Calculated properties

Within DFT (r2SCAN), migration of the He interstitial in zinc-blende indium(III) phosphide (net charge 0) is found to have an energy barrier for migration in three dimensions of 0.55 eV.